Within PBEsol+DMFT, Ba2MnB2O6 (R-3m) (remark: not the ground state) is found to have a long-time d-shell moment in the paramagnet (maximum over sites) of 4.845 μB and a maximum instantaneous local moment of a d shell of 4.860 μB.
Within r2SCAN+rVV10, Mg(H2SO4)2(HSO4)2 (P2_1/c) is found to have an incompressibility of 24 GPa.
Within DFT-r2SCAN, EuClF (P4/nmm) is found to have a net magnetic moment μ of 2.33 μ_B/atom.
Pd3AuAl2 (P2_1/m) was studied in DFT-r2SCAN, where its Pd-4d N(EF) per eV per Pd atom equals 0.14, its Au-5d N(EF) per eV per Au atom equals 0.069 and its Al-3p N(EF) per eV per Al atom equals 0.27.
Within DFT-PBEsol, InScB2N4 (P3m1) is found to have a lowest zone-center optical phonon frequency (negative if imaginary) of -57.23 cm-1, an onset energy of strong light absorption (abs. coeff. 10/μm) of 2.774 eV, an optical reflectivity at a wavelength of 589 nm of 24.53 %, a refractive index at a wavelength of 589 nm of 2.960, an absorption index k at 589 nm of 0.079 and a refractive index at a wavelength of 193 nm of 2.370.
Within r2SCAN+rVV10 with dielectric-dependent hybrid r2SCAN band edges, InGaSb2(112) [zincblende (110)] covered by CdZnTe2(112) [zincblende (110)], fit 2 (remark: not checked against measurements) is found to have a ΔEv (film relative to the substrate) of -0.92 eV and a ΔEc (film relative to the substrate) of 0.84 eV.
Pm6TcO12 (R-3) was studied in DFT-r2SCAN, where its me* (DOS) equals 6.5 mₑ, its 300 K effective density of conduction-band states NC equals 4.1e+20 per cm³, its gap to the next-higher conduction band in the same spin channel equals 0.00 eV, its energy separation to the opposite-spin conduction band minimum equals 0.40 eV, its effective mass of holes equals 9.5 mₑ and its density of states effective mass of holes equals 13 mₑ.
Within DFT-r2SCAN, a dilute La_Ru center in rutile RuO2 (remark: with a chemical potential of -1.38 eV for the replaced atom) is found to have a solution energy relative to the elemental solute of -5.65 eV.
Within DFT-r2SCAN, Hf3Mn2Pd (P4/mmm) (ε_biax = -2% in the (110) plane) is found to have a cell volume per atom of 15.9 Å³ per atom.
Within r2SCAN+U, rhodonite (MnSiO3) (P-1) is found to have an E_hull of 0.0 meV/atom and a density ρ of 3.74 g/cm³. In experiments on it, the density is 3.72 g/cm³ (rhodonite, triclinic).
Within r2SCAN with spin–orbit coupling, valence-band holes in AgCuHgSiSe4 (I-4) (remark: The undoped crystal's own electrons and holes change the coefficient by 10 μV/K or more up to 10¹⁸ per cm³ at 300 K, up to 10¹⁹ at 600 K and up to 10²⁰ at 900 K, and the second set's often at heavier doping and lower temperature too. Those values, of which some even have their sign reversed, hang on the gap, and on giving electrons and holes the same relaxation time. r2SCAN usually makes a gap too narrow. HSE06 gives these bands a gap of 0.80 eV) is found to have a S (900 K, doping 1e+18 cm⁻³) of -97 uV/K, a S (900 K, doping 1e+19 cm⁻³) of -50 uV/K, a S (900 K, doping 1e+20 cm⁻³) of 273 uV/K and a S (900 K, doping 1e+21 cm⁻³) of 193 uV/K.
Within RPA@r2SCAN, TiTa2GeC4 (R3m) is found to have a ΔEf of -0.24 eV/atom.
Within DFT-r2SCAN, Cu17S8 (P-1) is found to have a calculated band-gap energy of 0.00 eV.
ordered Mg0.8Hg0.2S (I4/m) was studied in DFT-r2SCAN, where its net magnetic moment μ equals 0.00 μ_B/atom.
NiSi2(110) on Mg3Nb6O11(11-20) was studied in r2SCAN+rVV10, where its shortest nearest-neighbour distance across the interface equals 1.69 Å and its interface dipole Δ equals 1.30 eV.
Rh5As2 (Cmcm) was studied in r2SCAN+rVV10, where its cell volume per atom equals 15.1 Å³ per atom.